First-principles data

NaTlS3 in Cm by G0W0 from r²SCAN, before the exciton → calculated G₀W₀ quasiparticle gap (excitonic effects neglected) 2.33 eV